Computed values

[HSE] AgCs2Cl3(001) slab (#62), terminated by Cs over Cl, from the bulk band edges: surface electron affinity χ = 0.74 eV
[r²SCAN] Pt6MgSc5 (#71): interband part of Im ε(ω) at a photon energy of 3 eV = 4.1, interband part of Im ε(ω) at a photon energy of 5 eV = 16
[r²SCAN] HfSi2 on Ge(001): areal energy density of the interface = 0.78 J m-2
[r2SCAN+rVV10] Ba5GeBi2 (#62): size of the Bi NMR quadrupolar coupling CQ = 106 MHz, highest NQR transition frequency for Bi = 16.6 MHz
[r2SCAN with HSE06 band edges] MgZn3S4 (I-42m), Al on Zn's site, site 2b at 0 0 0.5, in the growth that favours it most: E_form at the VBM (q = +1) = -2.25 eV, E_form at the VBM (q = 0) = 1.32 eV, E_form at the VBM (q = -1) = 5.04 eV
[r²SCAN] Sr2IrPdN (P4/mmm): small-sphere absorption in water over the 400–700 nm range = 24 μm²/μm³, small-sphere absorption in water over the 700–1350 nm range = 6.5 μm²/μm³
[r2SCAN-L] Al3CuAgPt (#25), neutral platinum on the silver site (Pt_Ag), 24-site supercell: average DOS within approximately ±0.4 eV of the Fermi level = 0.397 states/eV per atom
[r²SCAN] InCu6O8Cl (#225): small-sphere absorption in water over the 400–700 nm range = 18 μm²/μm³, small-sphere absorption in water over the 700–1350 nm range = 6.7 μm²/μm³